Calculated properties

amorphous Sc0.7Si0.3O1.41N0.16 on Ge was studied in r²SCAN with hybrid band edges (remark: a learned potential made the glass; this method failed its lab check), where its conduction band offset (barrier for electrons) equals 2.666 eV and its valence band offset (barrier for holes) equals 2.61 eV.
CY2 (space group P-3m1) was studied in r²SCAN, where its average spin moment ms per Y site including the moments it induces equals 0.19 μ_B.
Mg2Hg3Se3Te2 (space group R3m) (-3% biaxial strain in the (0001) plane) was studied in HSE06, where its cell volume per atom equals 30 Å^3/atom.
Within r²SCAN+U, Sr2CuRhO5 (space group Cmc21) is found to have a largest sphere-integrated spin magnetic moment of 0.55 μ_B and an energy difference E_non-AM − EAM between the most stable non-altermagnetic and altermagnetic orders of -7.5 meV per magnetic atom.
Electrons in Al2S3 (space group I41/amd) was studied in r²SCAN + SOC, where its largest ratio of power factor to scattering time at 300 K with a thermopower of at least 100 μV/K in magnitude equals 6.4 ×10¹⁰ W/(m K² s).
Within r²SCAN, stannite-type Cu2FeGeS4 is found to have a Cu 3d orbital occupancy per atom of 9.7, a DOS-weighted average of E − E_VBM over occupied Cu 3d states of -2.01 eV, a Fe 3d orbital occupancy per atom of 6.4, a DOS-weighted average of E − E_VBM over occupied Fe 3d states of -2.97 eV, a Ge 4s orbital occupancy per atom of 1.3 and a DOS-weighted average of E − E_VBM over occupied Ge 4s states of -10.58 eV.
HfCoRhSn (space group F-43m) was studied in r²SCAN, where its ε2 at 0.5 eV excluding the intraband (Drude) term equals 0.02, its ε2 at 0.75 eV excluding the intraband (Drude) term equals 3.0, its ε2 at 1 eV excluding the intraband (Drude) term equals 11, its ε2 at 1.25 eV excluding the intraband (Drude) term equals 9.7, its ε2 at 1.5 eV excluding the intraband (Drude) term equals 15 and its ε2 at 2 eV excluding the intraband (Drude) term equals 20.
Within r²SCAN shifted to the HSE06 gap, In2Li3O6Tl (space group C2/m) is found to have a direct-transition absorption onset at α = 1 × 10⁴ cm⁻¹ of 3.51 eV, a calculated offset of the absorption onset above the band gap of 0.48 eV, a direct-transition absorption onset at α = 10 × 10⁴ cm⁻¹ of 4.04 eV, a linear absorption coefficient (direct transitions, 589 nm) of 0.00 per μm and an ideal solar cell efficiency η (thickness L = 0.5 μm, direct absorption) of 1.2 %.